First-principles data

r²SCAN predicts that HfZr2 (space group Pnma) has an average Bader charge of Hf of -0.53 e and an average Bader charge of Zr of 0.27 e.